Simulation summary

## Bi3AsTe6 in R3m
r2SCAN+rVV10 results
theoretical density: 7.30 g/cm^3
energy relative to competing phases: 22 meV per atom
cohesive energy (E_coh): 2.73 eV/atom

## K7(P6O18)(NO3)·H2O in P1
r2SCAN results
per-atom electron population of the occupied H(1s) states: 0.4
hydrogen 1s band centre (filled states only, valence band top at zero): -6.54 eV
per-atom electron population of the occupied O(2p) states: 5.0
oxygen 2p band centre (filled states only, valence band top at zero): -2.75 eV